DFT results

Q: What does BEEF-vdW, on RPBE's structures give for the (311) surface of C15 YIr2 (Fd-3m)?
A: The energy of adsorption E_ad of oxygen at the BEEF-vdW level is -2.03 eV, the adsorption energy ΔE_ads of CO calculated with the BEEF-vdW functional is -2.52 eV and the ΔE_O* − ΔE_CO* (BEEF-vdW) is 0.50 eV.